Computed values

DFT-HSE06 predicts that KBaAu2H6 [C2/c] has a theoretical bandgap of 0.00 eV. DFT-r2SCAN predicts that sodium cadmium sulfate [C2/c] has an optical dielectric constant of 2.52, an ionic permittivity of 5.99, a refractive index n of 1.59, a linear birefringence of 0.027, a sub-bandgap reflectance of 0.052 and a high-frequency polarizability α∞ of 13.0 Å³ per formula unit. r2SCAN+rVV10 predicts that Sr2SiS4 [Ama2] has a valence-band separation Ev1 − Ev2 of 0.06 eV. r2SCAN+rVV10 predicts that mercury(II) amidochloride [Pmma] has a B/G ratio of 3.67, a longitudinal sound velocity of 3.03 km s⁻¹, a S-wave velocity VS of 1.35 km s⁻¹, a mean sound speed of 1.53 km s⁻¹, a Debye temperature (ΘD) of 185 K and a lower limit of lattice thermal conductivity of 0.53 W m⁻¹ K⁻¹. DFT-r2SCAN predicts that ordered Hf2.5Zr0.5Zn2 [P4/mmm] has a NN Hf–Zn separation of 2.84 Å and a NN Hf–Zr separation of 3.14 Å. r2SCAN0 predicts that Ga7Rh8RuF48 [R-3] has a formation energy of -2.47 eV/atom. the study of a defect in HSE06 (with r2SCAN's lattice and size correction) predicts that Se substituting for As (Se_As) in BeSiAsP [Cc] has an EC − ED (HSE06) of 0.13 eV and a HSE06 trap depth of the deepest defect level, relative to the nearest band edge of 0.13 eV. PBEsol against the same mixture relaxed again predicts that Li2AuTaTe4 [P-42m] (compare: mixture) has an E(compound) − E(competing-phase mixture) in PBEsol of 89 meV/atom. DFT-r2SCAN gives Ca5MgZn8O2N8 [R-3m] a bulk elastic modulus of 134 GPa. HSE06 + spin-orbit coupling predicts that holes in the valence band of CaPtP [Pmc2_1] has a Seebeck coefficient α for a doping density of 1e+18/cm³ at 600 K of -18 uV/K, a Seebeck coefficient α for a doping density of 1e+19/cm³ at 600 K of -1 uV/K, a Seebeck coefficient α for a doping density of 1e+20/cm³ at 600 K of 85 uV/K and a Seebeck coefficient α for a doping density of 1e+21/cm³ at 600 K of 38 uV/K. r2SCAN+rVV10 gives Ca4P2Se [Fd-3m] a principal EFG component Vzz at the Ca site of -1.29 ×10²¹ V/m², a ηQ(Ca) of 0.00, a magnitude of CQ(Ca) of 1.27 MHz, a highest pure quadrupole resonance frequency of calcium of 0.272 MHz, a principal EFG component Vzz at the P site of -2.44 ×10²¹ V/m² and a ηQ(P) of 0.00. DFT-r2SCAN predicts that Zr2GaC MAX phase has an rms electron velocity at the Fermi level of 5.77 10⁵ m/s, a plasma frequency ωp along a of 4.61 eV, an intraband plasma frequency for b-axis polarisation of 4.61 eV and a plasma frequency along the c axis of 1.93 eV.